Compound  Symmetry  Method  Remark  Result
Cd₇Pt₃  I4/mmm  r2SCAN  -  unit cell volume 1776 Å³; number of atoms in the cell 80
Al₄Co₃  Cm  PBEsol  -  unit cell volume (14 atoms) 177.5 Å³
Sb₂O₃  P2₁/c  r2SCAN  -  unit cell volume (20 atoms) 378.6 Å³
CuRu₂Sc₃  P4/mmm  r²SCAN+rVV10  -  unit cell volume (Z = 1) 98.19 Å³
AlB3N4  Pmm2  GFN1-xTB (tight binding)  doubtful: it relaxed to a cell whose proportions differ from the given one's by over 8%  unit cell volume 91.77 Å³; number of atoms in the cell 8; volume per atom 11.47 Å³
rhombohedral KIO₃  -  PBE0  -  unit cell volume (hexagonal axes) 276.1 Å³; number of formula units Z 3
BiCuLi₂S₄  I4̄2m  PBEsol  -  unit cell volume 335.7 Å³; number of formula units Z 2
Fe5Ga3  Cmmm  PBEsol  -  unit cell volume 184.7 Å³; number of formula units Z 2; volume per atom 11.54 Å³
PbSnS₄  P3m1  r²SCAN+D3(BJ)  -  unit cell volume (6 atoms) 142.1 Å³
MoTi3NiSi7  Pmm2  optPBE-vdW  -  unit cell volume (Z = 1) 186.9 Å³; volume per atom 15.58 Å³
Cd₂SF₂  P4₂/nmc  r²SCAN+rVV10  -  unit cell volume (Z = 2) 179.0 Å³
Hf₂LaNaO₆  Cmmm  MACE-MPA-0 (machine-learned potential)  -  unit cell volume 269.9 Å³; number of atoms in the cell 20; volume per atom 13.49 Å³